{"formula": "BaRhSn2Sb", "sg": "I4mm", "xc": "GGA-PBEsol", "unit cell volume (10 atoms) [Å³]": 259.8}
{"formula": "Li5Nb6O18", "sg": "P1", "xc": "HSE06 hybrid DFT", "unit cell volume [Å³]": 639.7, "number of formula units Z": 2}